Computed values

* Ba2CoMnAl2F14 in C2/c: r2SCAN+U ΔE to next VB (same spin) 0.00 eV, energy distance to the opposite-spin VBM 0.94 eV
* lithium cobalt titanium oxide (Li₄CoTiO₆) in C2: r2SCAN+U ΔE to next VB (same spin) 0.14 eV
* Tl2AgBrCl3 in Amm2: r2SCAN+rVV10 ΔE to next VB (same spin) 0.27 eV
* copper titanium fluoride (Cu₂TiF₈) in C2/m: r2SCAN+rVV10 ΔE to next VB (same spin) 0.00 eV
* AcRhF7 in P21: r2SCAN meta-GGA ΔE to next VB (same spin) 0.00 eV
* Fe₂OF₃ in Pmn2₁: r2SCAN+U ΔE to next VB (same spin) 0.00 eV
* CaLaCrTaO6 in Pc: r2SCAN+U ΔE to next VB (same spin) 0.00 eV
* copper mercury platinum oxide (CuHgPtO₄) in Imma: r2SCAN meta-GGA ΔE to next VB (same spin) 0.16 eV
* strontium nickel hafnium sulfide (Sr₂NiHfS₅) in Cmc2₁: r2SCAN meta-GGA ΔE to next VB (same spin) 0.10 eV
* RbAgFe2Cl8 in C2/m: r2SCAN+U+rVV10 ΔE to next VB (same spin) 0.02 eV
* LiMnAsO4 in Pnma: r2SCAN+U ΔE to next VB (same spin) 0.00 eV
* C₁₄H₁₀Au₂CuN₆ in P2₁/c: r2SCAN+rVV10 ΔE to next VB (same spin) 0.00 eV, energy distance to the opposite-spin VBM 0.01 eV
* SnCrAgSe₂S₂ in Imm2: r2SCAN meta-GGA ΔE to next VB (same spin) 0.06 eV
* PdSb₂O₆ in P3̄1m: r2SCAN meta-GGA ΔE to next VB (same spin) 0.00 eV
* terbium manganese bromide (Tb₇MnBr₁₂) in R3̄: r2SCAN+rVV10 ΔE to next VB (same spin) 0.00 eV
* KMn(CO3)(PO4) in P21: r2SCAN+U ΔE to next VB (same spin) 0.06 eV
* cesium silver neptunium telluride (Cs₂Ag₂NpTe₄) in C2/m: r2SCAN+rVV10 ΔE to next VB (same spin) 0.34 eV
* Ra2HoCu2CoO7 in Pmmm: r2SCAN+U ΔE to next VB (same spin) 0.01 eV
* cesium lead manganese fluoride (Cs₂PbMnF₆) in Fm3̄m: r2SCAN+U ΔE to next VB (same spin) 0.13 eV
* Cs2RbVF6 in R-3m: r2SCAN+U ΔE to next VB (same spin) 0.00 eV
* Pb7Fe7F34 in P-1: r2SCAN+U ΔE to next VB (same spin) 2.22 eV, energy distance to the opposite-spin VBM 2.00 eV
* CeNpS4 in P4/mmm: r2SCAN meta-GGA ΔE to next VB (same spin) 0.02 eV
* YAg2O4 in C2/c: r2SCAN meta-GGA ΔE to next VB (same spin) 0.00 eV
* double perovskite IrMgCa₂O₆: r2SCAN meta-GGA ΔE to next VB (same spin) 0.16 eV